Simulation summary

When Tl3ScS3 (space group P21/m, No. 11) is calculated with r²SCAN with spin–orbit coupling, the spin splitting of the valence band is 0.00 meV, the spin-splitting coefficient αVB is 0.00 eV Å, the spin splitting of the conduction band is 0.00 meV and the conduction band spin splitting parameter αc is 0.00 eV Å.